First-principles data

At the DFT-PBEsol level, La3Pd4Ge4 in Immm shows a volume of 21 Å³ per atom.
According to DFT-r2SCAN, Na2PdSe2 in Cmc21 (gap: own, wavelength: 589, thickness: 500) has a birefringence at 589 nm of 2.708.
At the DFT-r2SCAN level, Fe2NiPd in I-4m2 shows a density of 9.15 g/cm³, an energy above competing phases of 79 meV/atom, a cohesive energy of 4.56 eV/atom and a states at Fermi level of 0.92 per eV per atom.
According to r²SCAN, of the electrons alone, at long wavelengths, neodymium tantalate in P2/c has a refractive index of 2.078 and a birefringence of 0.112.